Computed values

[HSE06 + spin-orbit coupling] LiBrO4·3H2O in P63mc, no. 186, n-type conduction: thermoelectric power at 900 K and a carrier density of 1e+18 cm⁻³ = -615 uV/K, thermoelectric power at 900 K and a carrier density of 1e+19 cm⁻³ = -417 uV/K, thermoelectric power at 900 K and a carrier density of 1e+20 cm⁻³ = -225 uV/K, thermoelectric power at 900 K and a carrier density of 1e+21 cm⁻³ = -68 uV/K
[r2SCAN] Y11ScCo35GaB24 in Cm: B_0 = 204 GPa
[r2SCAN+rVV10] C9H7BrN2O4 in P21, no. 4: hull distance = 386 meV atom⁻¹, cohesive energy per atom = 4.93 eV/atom, mass per unit volume = 1.96 g/cm^3
[r2SCAN] Ir3Rh2Y2B4 in Fmmm, no. 69: bare intraband plasma frequency ħω_p = 3.11 eV, minimum Drude plasma frequency over polarization directions = 2.69 eV, energy of the lowest-lying plasmon = 15.61 eV, percentage of solar radiation absorbed by an opaque slab = 49 %, light transmittance τ_v of a 10 nm layer = 22 %, spectral width of the indefinite-permittivity range = 0.00 eV
[r2SCAN] Ba2Zn4AlGe3 in P-4m2 (remark: metallic, and in good metals electrons carry most of the heat): B/G = 1.73, compressional wave velocity = 4.20 km s⁻¹, S-wave velocity V_S = 2.40 km s⁻¹, mean acoustic wave velocity = 2.67 km s⁻¹, Debye temperature T_D = 285 K, minimum lattice thermal conductivity = 0.65 W/mK
[HSE06 with spin-orbit coupling] Bi2PbTe2Se2 in R-3m, no. 166: bandgap calculated using HSE06 with SOC = 0.13 eV, E_inv (HSE06, negative for inverted bands) = -0.13 eV
[r2SCAN] KGaSe2O6 in Pnma, no. 62, T/K = 600: median mean free path of heat carriers = 5.7 nm, median phonon group velocity (heat-carrying modes) = 2.4 km s⁻¹, median lifetime of the phonons responsible for heat conduction = 2.1 ps
[r2SCAN+rVV10] I4/mcm Ta2Ni(110) on I41/amd ZrSiO4(110): shortest nearest-neighbour distance across the interface = 2.07 Å, interfacial dipole = -0.34 eV
[r2SCAN] Ag2Pd3Ca4 in C2/m, no. 12: CIELAB lightness L* = 80, a* value = 0.00, CIE b* = 13, C*_ab = 13
[MACE-MPA-0 (machine-learned potential)] monoclinic FeNbO4 in P2/c, +1% biaxial strain in the (001) plane: strain energy per atom = 1.953 meV atom⁻¹, average of the two in-plane principal stresses (tension taken as positive) = 2.686 GPa
[r2SCAN] PdBa2Si3 in Fmmm, no. 69: E_f = -0.65 eV/atom
[r2SCAN] Al3CuNb3Si2 in P-62m, no. 189: CIELAB lightness L* = 75, a* value = 11, CIE b* = 4, C*_ab = 12
[OFR2] GaAl2Cr6B6 in C2/m, no. 12, (100) in-plane biaxial strain of +2%: density of states within about 0.4 eV of the Fermi energy = 0.641 states/eV per atom
[PBEsol] KHTe in P21/m, no. 11: minimum optical phonon frequency ω_min at the Γ point (imaginary modes negative) = 21.33 cm-1, orientationally averaged electronic relative permittivity ε_r,∞ = 3.849, long-wavelength refractive index n_∞ averaged over polarisation directions = 1.962
[r2SCAN] Sc3CrS6 in R-3: hull distance = 54 meV atom⁻¹, cohesive energy per atom = 5.19 eV/atom, mass per unit volume = 3.12 g/cm^3
[r2SCAN+U and HSE06] tantalite-(Mn) (manganese tantalate): static dielectric constant = 18.7; vs measured: static permittivity 20.3 (ceramic, at microwave frequency)
[r2SCAN with spin-orbit coupling, by independent particles and with the shift to HSE06's gap, at long wavelengths] lead fluoride in Fm-3m, no. 225, geometry optimized with r2SCAN: index of refraction = 1.83, optical anisotropy Δn = 0.000; vs measured: refractive index 1.7415 (cubic, single crystal, at 1000 nm)
[r2SCAN+D4] C6H10S in C2/c, no. 15: total magnetic moment per atom = 0.00 μB per atom
[HSE06] Ta2VScO8 in P2, no. 3, (001) in-plane biaxial strain of -3%: total magnetic moment per atom = 0.17 μB per atom
[r2SCAN] half-Heusler SnAuMg: imaginary part of the interband dielectric function at 3 eV = 22, imaginary part of the interband dielectric function at 5 eV = 5.2
[r2SCAN] FeWSi in Pnma, no. 62: NN Fe–Si separation = 2.30 Å, NN W–Si separation = 2.53 Å
[r2SCAN] Au4Mg in I4/m, no. 87: imaginary part of the interband dielectric function at 0.5 eV = 37, imaginary part of the interband dielectric function at 0.75 eV = 30, imaginary part of the interband dielectric function at 1 eV = 41, imaginary part of the interband dielectric function at 1.25 eV = 18, imaginary part of the interband dielectric function at 1.5 eV = 12, imaginary part of the interband dielectric function at 2 eV = 6.9
[r2SCAN+rVV10] C5H11N3S in P21/c, no. 14: effective hole mass along a direction 2° from the a axis = 1.8 m₀, effective hole mass parallel to b = 20 m₀, effective hole mass along a direction tilted 2° from the normal to the a–b plane = 37 m₀
[r2SCAN+rVV10, against HSE06's band edges] W3HfCl10 in C2/m, no. 12, S dopant on a Cl site (S(Cl)): depth of the donor charge transition level from the CBM = 3.67 eV, acceptor ionization energy = 1.48 eV, trap depth of the deepest defect level, relative to the nearest band edge = 1.48 eV, acceptor-related photoluminescence band maximum ħω_max = 2.08 eV, defect capture barrier E_b (classical) = 2.27 eV
[r2SCAN+rVV10 shifted to the HSE06 gap] CsRbNpCl6 in P-31c: refractive index n (λ → ∞) = 1.65, optical dielectric constant = 2.71, n at 589 nm = 1.67, birefringence Δn at long wavelengths = 0.018, birefringence (λ = 589 nm) = 0.019, Abbe's number = 37
[PBEsol+DMFT] MnPt5P in P4/mmm: largest screened d-shell local moment in the paramagnetic phase = 4.169 μB, largest instantaneous d-shell magnetic moment = 4.244 μB
[r2SCAN] Sc6ZnS5 in C2/m, no. 12: ε′(633 nm) = -6.2, absorptive part ε_2 of the complex permittivity for 633 nm light = 12
[r2SCAN] GaPt4La2Si3 in P-4m2, no. 115: B_0 = 148 GPa
[r2SCAN+rVV10] cubic CaF2 (111)/hexagonal Al5C3N (0001) stack: work of separation (WoS) = 0.452 J/m², shortest nearest-neighbour distance across the interface = 1.87 Å, interfacial dipole = -1.03 eV
[r2SCAN] Ra2CdWO6 in Fm-3m: hull distance = 0.0 meV atom⁻¹, cohesive energy per atom = 5.48 eV/atom, mass per unit volume = 9.27 g/cm^3, formation enthalpy with spin-orbit coupling = -2.575 eV/atom
[r2SCAN] amorphous Si27.9Al11.4O36.4N24.3 (remark: a learned potential made the glass): low-frequency dielectric constant = 6.397
[r2SCAN + spin-orbit coupling] ZnAlON in Pmc21, holes: highest power factor normalised by the relaxation time at 300 K = 17 ×10¹⁰ W/(m K² s), highest power factor normalised by the relaxation time at 600 K = 39 ×10¹⁰ W/(m K² s), highest power factor normalised by the relaxation time at 900 K = 67 ×10¹⁰ W/(m K² s)